We ran hybrid DFT (HSE06) on Cd3HgSeTe3 in P3m1 and found that its CBM effective mass is 0.07 m_0.